First-principles data

| Compound | Symmetry | Theory | Lead of parallel spins over the best other order [meV per magnetic atom] |
|---|---|---|---|
| CrGa2Pt4 | Ibam | DFT-r2SCAN | -178 |